Computed values

DFT-PBEsol gives GaSb3As4 (P-3m1) a V/N of 23 Å³ per atom.